Calculated properties

Compound & Space group & measured & Method & Mean linear thermal expansion coefficient at 300 K [10⁻⁶/K] & Mean Grüneisen parameter at 300 K & Heat capacity at constant pressure at 300 K [J/(mol K)] & Entropy at 298.15 K [J/(mol K)] \\
\hline
α-CsCl & Pm-3m & linear thermal expansion coefficient 49.5 10⁻⁶/K (B2, 303 to 348 K), Grüneisen parameter 1.97 (expansion), heat capacity 52.46 J/(mol K) (cubic), standard entropy 101.17 J/(mol K) (298 K) & PET-OMAD-S (machine-learned potential) & 51.70 & 2.299 & 54.46 & 102.76 \\